First-principles data

* Sr2Rh3Sn [R-3m]: r2SCAN zz component of the Sr electric-field-gradient tensor in its principal axis system 1.47 ×10²¹ V/m², electric field gradient asymmetry η at the strontium nucleus 0.00, Sr quadrupolar coupling constant C_Q (absolute value) 10.9 MHz, highest ν_NQR(Sr) 1.81 MHz, zz component of the Rh electric-field-gradient tensor in its principal axis system -6.65 ×10²¹ V/m², electric field gradient asymmetry η at the rhodium nucleus 0.28
* Mg-Au compound MgAu2 [#63]: r2SCAN zz component of the Mg electric-field-gradient tensor in its principal axis system -0.18 ×10²¹ V/m², electric field gradient asymmetry η at the magnesium nucleus 0.34, Mg quadrupolar coupling constant C_Q (absolute value) 0.873 MHz, highest ν_NQR(Mg) 0.256 MHz
* potassium niobium bromide K2Nb3Br9 [#12]: r2SCAN+rVV10 zz component of the K electric-field-gradient tensor in its principal axis system -1.40 ×10²¹ V/m², electric field gradient asymmetry η at the potassium nucleus 0.95, K quadrupolar coupling constant C_Q (absolute value) 2.04 MHz, highest ν_NQR(K) 1.17 MHz
* Y3Pd2Al4 [C2/m]: r2SCAN zz component of the Pd electric-field-gradient tensor in its principal axis system 14.7 ×10²¹ V/m², electric field gradient asymmetry η at the palladium nucleus 0.09, Pd quadrupolar coupling constant C_Q (absolute value) 234 MHz, highest ν_NQR(Pd) 70.2 MHz
* Ca-Zn-Al compound Ca2Zn5Al [#63]: r2SCAN zz component of the Al electric-field-gradient tensor in its principal axis system 1.86 ×10²¹ V/m², electric field gradient asymmetry η at the aluminum nucleus 0.21, Al quadrupolar coupling constant C_Q (absolute value) 6.59 MHz, highest ν_NQR(Al) 1.96 MHz
* Eu-Ag-In compound EuAg4In8 [#139]: r2SCAN zz component of the Ag electric-field-gradient tensor in its principal axis system -1.75 ×10²¹ V/m², electric field gradient asymmetry η at the silver nucleus 0.37
* Y5Rh2Te [I4/mcm]: r2SCAN zz component of the Rh electric-field-gradient tensor in its principal axis system 6.29 ×10²¹ V/m², electric field gradient asymmetry η at the rhodium nucleus 0.09, zz component of the Te electric-field-gradient tensor in its principal axis system 4.20 ×10²¹ V/m², electric field gradient asymmetry η at the tellurium nucleus 0.00
* Sc-Zn-Ga compound Sc2Zn5Ga [#63]: r2SCAN zz component of the Ga electric-field-gradient tensor in its principal axis system 0.76 ×10²¹ V/m², electric field gradient asymmetry η at the gallium nucleus 0.23, Ga quadrupolar coupling constant C_Q (absolute value) 3.15 MHz, highest ν_NQR(Ga) 1.59 MHz
* barium gallium tin oxide Ba3GaSn2O9 [#164]: r2SCAN zz component of the Ga electric-field-gradient tensor in its principal axis system 0.06 ×10²¹ V/m², electric field gradient asymmetry η at the gallium nucleus 0.00, Ga quadrupolar coupling constant C_Q (absolute value) 0.247 MHz, highest ν_NQR(Ga) 0.123 MHz, zz component of the Sn electric-field-gradient tensor in its principal axis system -0.15 ×10²¹ V/m², electric field gradient asymmetry η at the tin nucleus 0.00
* AuAs [P42/mmc]: r2SCAN zz component of the As electric-field-gradient tensor in its principal axis system 12.8 ×10²¹ V/m², electric field gradient asymmetry η at the arsenic nucleus 0.00, As quadrupolar coupling constant C_Q (absolute value) 96.5 MHz, highest ν_NQR(As) 48.3 MHz
* Ba2HOBr [#67]: r2SCAN+rVV10 zz component of the Br electric-field-gradient tensor in its principal axis system -3.06 ×10²¹ V/m², electric field gradient asymmetry η at the bromine nucleus 0.17, Br quadrupolar coupling constant C_Q (absolute value) 22.8 MHz, highest ν_NQR(Br) 11.5 MHz
* yttrium zirconium germanide YZrGe [#129]: r2SCAN zz component of the Ge electric-field-gradient tensor in its principal axis system -0.25 ×10²¹ V/m², electric field gradient asymmetry η at the germanium nucleus 0.00, Ge quadrupolar coupling constant C_Q (absolute value) 1.17 MHz, highest ν_NQR(Ge) 0.196 MHz
* Y2NiIrSi4 [Amm2]: r2SCAN zz component of the Ni electric-field-gradient tensor in its principal axis system 0.52 ×10²¹ V/m², Ni quadrupolar coupling constant C_Q (absolute value) 2.04 MHz, highest ν_NQR(Ni) 1.03 MHz
* Ba2CaYCo8O14 [#1]: r2SCAN+U zz component of the Ca electric-field-gradient tensor in its principal axis system -0.73 ×10²¹ V/m², electric field gradient asymmetry η at the calcium nucleus 0.71, Ca quadrupolar coupling constant C_Q (absolute value) 0.721 MHz, highest ν_NQR(Ca) 0.146 MHz, zz component of the Y electric-field-gradient tensor in its principal axis system -2.59 ×10²¹ V/m², electric field gradient asymmetry η at the yttrium nucleus 0.93
* La-Ag-Al compound LaAg4Al2 [#139]: r2SCAN zz component of the La electric-field-gradient tensor in its principal axis system -3.07 ×10²¹ V/m², electric field gradient asymmetry η at the lanthanum nucleus 0.00, La quadrupolar coupling constant C_Q (absolute value) 15.3 MHz, highest ν_NQR(La) 3.28 MHz, zz component of the Ag electric-field-gradient tensor in its principal axis system 3.96 ×10²¹ V/m², electric field gradient asymmetry η at the silver nucleus 0.20
* pyrochlore La2Hf2O7 [Fd-3m]: r2SCAN zz component of the La electric-field-gradient tensor in its principal axis system -16.1 ×10²¹ V/m², electric field gradient asymmetry η at the lanthanum nucleus 0.00, La quadrupolar coupling constant C_Q (absolute value) 80.4 MHz, highest ν_NQR(La) 17.2 MHz, zz component of the Hf electric-field-gradient tensor in its principal axis system 25.1 ×10²¹ V/m², electric field gradient asymmetry η at the hafnium nucleus 0.00
* KMgNiAtO6 [#149]: r2SCAN+U zz component of the At electric-field-gradient tensor in its principal axis system 7.95 ×10²¹ V/m², electric field gradient asymmetry η at the astatine nucleus 0.00, zz component of the O electric-field-gradient tensor in its principal axis system 13.4 ×10²¹ V/m², electric field gradient asymmetry η at the oxygen nucleus 0.30, O quadrupolar coupling constant C_Q (absolute value) 8.31 MHz, highest ν_NQR(O) 2.45 MHz
* cesium nickel protactinium sulfide Cs2Ni2PaS4 [#12]: r2SCAN zz component of the Cs electric-field-gradient tensor in its principal axis system -12.8 ×10²¹ V/m², electric field gradient asymmetry η at the cesium nucleus 0.06, Cs quadrupolar coupling constant C_Q (absolute value) 1.06 MHz, highest ν_NQR(Cs) 0.227 MHz, zz component of the Ni electric-field-gradient tensor in its principal axis system -6.92 ×10²¹ V/m², electric field gradient asymmetry η at the nickel nucleus 0.96
* Mg2RuSi [P63/mmc]: r2SCAN zz component of the Mg electric-field-gradient tensor in its principal axis system -0.35 ×10²¹ V/m², electric field gradient asymmetry η at the magnesium nucleus 0.00, Mg quadrupolar coupling constant C_Q (absolute value) 1.70 MHz, highest ν_NQR(Mg) 0.510 MHz, zz component of the Ru electric-field-gradient tensor in its principal axis system -6.32 ×10²¹ V/m², electric field gradient asymmetry η at the ruthenium nucleus 0.00
* holmium cobalt carbide HoCoC [#131]: r2SCAN zz component of the Co electric-field-gradient tensor in its principal axis system -12.1 ×10²¹ V/m², electric field gradient asymmetry η at the cobalt nucleus 0.09, Co quadrupolar coupling constant C_Q (absolute value) 123 MHz, highest ν_NQR(Co) 26.3 MHz, zz component of the C electric-field-gradient tensor in its principal axis system -2.65 ×10²¹ V/m², electric field gradient asymmetry η at the carbon nucleus 0.05
* W-Pd-Pt compound WPdPt4 [#47]: r2SCAN zz component of the W electric-field-gradient tensor in its principal axis system 5.16 ×10²¹ V/m², electric field gradient asymmetry η at the palladium nucleus 0.88
* calcium yttrium manganese oxide CaYMn2O6 [#26]: r2SCAN+U zz component of the Ca electric-field-gradient tensor in its principal axis system -2.55 ×10²¹ V/m², electric field gradient asymmetry η at the calcium nucleus 0.26, Ca quadrupolar coupling constant C_Q (absolute value) 2.51 MHz, highest ν_NQR(Ca) 0.535 MHz, zz component of the Y electric-field-gradient tensor in its principal axis system -5.29 ×10²¹ V/m², electric field gradient asymmetry η at the yttrium nucleus 0.60
* calcium lead manganese bromide CaPbMnBr6 [#163]: r2SCAN+U+rVV10 zz component of the Ca electric-field-gradient tensor in its principal axis system 0.51 ×10²¹ V/m², electric field gradient asymmetry η at the calcium nucleus 0.00, Ca quadrupolar coupling constant C_Q (absolute value) 0.507 MHz, highest ν_NQR(Ca) 0.109 MHz, zz component of the Pb electric-field-gradient tensor in its principal axis system 0.53 ×10²¹ V/m², electric field gradient asymmetry η at the lead nucleus 0.00
* BaSr2ZnO4 [Cmcm]: r2SCAN zz component of the Ba electric-field-gradient tensor in its principal axis system -4.42 ×10²¹ V/m², electric field gradient asymmetry η at the barium nucleus 0.09, Ba quadrupolar coupling constant C_Q (absolute value) 25.2 MHz, highest ν_NQR(Ba) 12.6 MHz, zz component of the Sr electric-field-gradient tensor in its principal axis system 1.47 ×10²¹ V/m², electric field gradient asymmetry η at the strontium nucleus 0.22
* Ti-Ir-Al compound Ti2Ir3Al2 [#166]: r2SCAN zz component of the Ti electric-field-gradient tensor in its principal axis system -3.94 ×10²¹ V/m², electric field gradient asymmetry η at the titanium nucleus 0.00, Ti quadrupolar coupling constant C_Q (absolute value) 23.5 MHz, highest ν_NQR(Ti) 5.04 MHz, zz component of the Al electric-field-gradient tensor in its principal axis system 2.16 ×10²¹ V/m², electric field gradient asymmetry η at the aluminum nucleus 0.00
* Sr-Ni-Ga compound SrNi2Ga2 [#70]: r2SCAN zz component of the Sr electric-field-gradient tensor in its principal axis system -5.01 ×10²¹ V/m², electric field gradient asymmetry η at the strontium nucleus 0.87, Sr quadrupolar coupling constant C_Q (absolute value) 37.0 MHz, highest ν_NQR(Sr) 5.76 MHz, zz component of the Ni electric-field-gradient tensor in its principal axis system -1.49 ×10²¹ V/m², electric field gradient asymmetry η at the nickel nucleus 0.37
* lead manganese bromide PbMnBr6 [#162]: r2SCAN+U+rVV10 zz component of the Pb electric-field-gradient tensor in its principal axis system -14.2 ×10²¹ V/m², electric field gradient asymmetry η at the lead nucleus 0.00, zz component of the Mn electric-field-gradient tensor in its principal axis system 0.087 ×10²¹ V/m², electric field gradient asymmetry η at the manganese nucleus 0.01, Mn quadrupolar coupling constant C_Q (absolute value) 0.696 MHz, highest ν_NQR(Mn) 0.209 MHz
* cerium yttrium palladium selenide CeYPdSe3 [#63]: r2SCAN zz component of the Y electric-field-gradient tensor in its principal axis system -1.62 ×10²¹ V/m², electric field gradient asymmetry η at the yttrium nucleus 0.99
* CaCo3(CO3)4 [#1]: r2SCAN+U zz component of the Ca electric-field-gradient tensor in its principal axis system -1.83 ×10²¹ V/m², electric field gradient asymmetry η at the calcium nucleus 0.25, Ca quadrupolar coupling constant C_Q (absolute value) 1.80 MHz, highest ν_NQR(Ca) 0.384 MHz
* calcium rhodium iridium phosphide Ca2RhIr3P4 [#115]: r2SCAN zz component of the Ca electric-field-gradient tensor in its principal axis system 0.56 ×10²¹ V/m², electric field gradient asymmetry η at the calcium nucleus 0.47, Ca quadrupolar coupling constant C_Q (absolute value) 0.552 MHz, highest ν_NQR(Ca) 0.116 MHz, zz component of the Rh electric-field-gradient tensor in its principal axis system -3.79 ×10²¹ V/m², electric field gradient asymmetry η at the rhodium nucleus 0.00
* potassium silver vanadium selenide KAg3VSe4 [#215]: r2SCAN+rVV10 zz component of the V electric-field-gradient tensor in its principal axis system 7.13 ×10²¹ V/m², electric field gradient asymmetry η at the vanadium nucleus 0.00, V quadrupolar coupling constant C_Q (absolute value) 8.96 MHz, highest ν_NQR(V) 1.92 MHz, zz component of the Se electric-field-gradient tensor in its principal axis system 5.42 ×10²¹ V/m², electric field gradient asymmetry η at the selenium nucleus 0.85
* Ba-Ni-Bi compound Ba2NiBi5 [#107]: r2SCAN+rVV10 zz component of the Ba electric-field-gradient tensor in its principal axis system 4.69 ×10²¹ V/m², electric field gradient asymmetry η at the barium nucleus 0.32, Ba quadrupolar coupling constant C_Q (absolute value) 26.8 MHz, highest ν_NQR(Ba) 13.6 MHz, zz component of the Ni electric-field-gradient tensor in its principal axis system -2.09 ×10²¹ V/m², electric field gradient asymmetry η at the nickel nucleus 0.00